Calculated properties

1. double perovskite NbCoSr₂O₆ (Fm3̄m, no. 225): r2SCAN meta-GGA formation energy -2.8 eV per atom
2. chalcopyrite SnCdP₂ (I4̄2d, no. 122): HSE06+SOC undoped conductivity over relaxation time (900 K) 0.0020 ×10¹⁸ per Ω m s
3. AlAgSiSe₄ (I4̄, no. 82): TASK (remark: doubtful) electron effective mass 1.18 electron masses
4. Ga₄SrSe₇ (Pmn2₁, no. 31): r2SCAN+rVV10 magnetic moment 0.0 μB per atom
5. Ni₄La₂Sb₂CN (C2/m, no. 12): r2SCAN meta-GGA formation energy -0.6 eV per atom
6. GaInAsSb (P4/mmm, no. 123), under 1.5 GPa: r2SCAN meta-GGA density of states within about 0.2 eV of the Fermi level 0.529 states/eV per atom, mean Fermi velocity 8.340 10⁵ m/s
7. Sn₅Ti₃S₁₂ (Pm, no. 6), (0 0 1)-oriented surface, S termination above Sn and S, from the bulk band edges: r2SCAN+rVV10 surface ionization energy 5.6 eV
8. VTl₃O₄ (P6₃, no. 173): r2SCAN+rVV10 change of the mean refractive index with pressure 118.95 10⁻³ per GPa, largest stress-optic coefficient 32.46 per TPa, largest acousto-optic figure of merit for longitudinal sound 346.60 10⁻¹⁵ s³/kg, largest Brillouin figure n⁷p²/ρv 2449.5 10⁻⁹ m² s/kg